Computed values

crystal; symmetry; method; remark; total magnetic moment per formula unit [μB]
Ga3Pt4Dy2; Cmce; r2SCAN; 4f moments left out; 0.00
calcium ferrite-type strontium scandate; -; r2SCAN; -; 0.00
ZnCe4Se3; Pm-3m; r2SCAN+rVV10; -; 2.31
GdRbTe4; P4/nbm; HSEsol; other calculations of this phase find no net moment; 7.00
ZnCuNi4Si7; Imma; r2SCAN; -; 0.00
NiCoPd2O4; P2/m; r2SCAN; another spin order may be lower; 1.21
Fe7Ni5; Pmm2; HSE06; another spin order may be lower; 24.39
Al3Zn5Cu2Ni8Ta2; R3m; r2SCAN; -; 0.00
Bi2GeTe3; P4/mmm; r2SCAN+D4; -; 0.00
Ca8In2O11; C2/m; r2SCAN; -; 0.00
KFe2Al3Si2O12H2; P1; r2SCAN+U; -; 0.00
SrGeTeO6; P312; HSE06+D3; -; 0.00
ZrLu2S; R-3m; r2SCAN; -; 0.00
Yb2O3; Pmma; r2SCAN+rVV10; -; 0.00
ZrTi2Co6Ge3; Immm; PBEsol; another spin order may be lower; 5.92
CrAlO3; R-3; r2SCAN; -; 0.00